Q: What does GGA-PBE give for Mn2 Ta1 (space group Fd-3m, no. 227)?
A: The unit cell volume is 317.5 Å³, the number of atoms in the cell is 24 and the volume per atom is 13.23 Å³.

Q: What does SevenNet-l3i5 (machine-learned potential) give for Ca9 Ge1 O3 Sn2 (space group P-3m1, no. 164)?
A: The unit cell volume is 334.7 Å³ and the number of formula units Z is 1.

Task: estimate the r²SCAN result for NiAs-type MnSb (space group P63/mmc).
Answer: unit cell volume 86.44 Å³ and number of atoms in the cell 4

Task: estimate the optB86b-vdW result for Ni1 Pt1 W2 (space group Pmm2, no. 25).
Answer: unit cell volume (4 atoms) 57.26 Å³

Task: estimate the MACE-MPA-0 (machine-learned potential) result for Y2OH4 (space group R-3m).
Answer: unit cell volume (hexagonal axes) 208.8 Å³ and number of atoms in the cell 21

Q: What does r2SCAN+rVV10 give for Ge1 Rb2 S3 (space group C2/m, no. 12)?
A: The unit cell volume is 777.6 Å³, the number of formula units Z is 4 and the volume per atom is 32.40 Å³.

Q: What does GGA-PBE give for Ge1 Ni2 Pt1 Si4 (space group P2/m, no. 10)?
A: The unit cell volume (Z = 1) is 118.3 Å³.

Task: estimate the r²SCAN result for La1 O6 Sr2 Ta1 (space group C2/m, no. 12).
Answer: unit cell volume 303.7 Å³ and number of atoms in the cell 20